Simulation summary

crystal  symmetry  case  functional  E_form of the lowest-energy stoichiometric antisite pair [eV]
Sc2Ni2Sn  P4/mbm, No. 127  elements: metals  r²SCAN  1.58
Cr2MnFeAl2  P4mm, No. 99  -  r²SCAN  0.16
SrAl2C2  Fddd  -  r²SCAN  6.26
Fe5Co6Al  Immm  -  r²SCAN  -0.06
Cr2TiO5  P-1, No. 2  elements: metals  r2SCAN+U  0.59
Cu2NbSi  Cmcm  elements: metals  LDA  1.12
InSb-IV  Cmcm  -  r2SCAN+rVV10  0.43
Sc2Co3Al9  C2/c, No. 15  elements: metals  r²SCAN  1.65
ThAl4C4  I4/m, No. 87  elements: metals  r²SCAN  5.24
full-Heusler Sr2AuBi  -  -  r2SCAN+rVV10  1.51
AgCuCdSiS4  I-4, No. 82  -  HSE06  0.17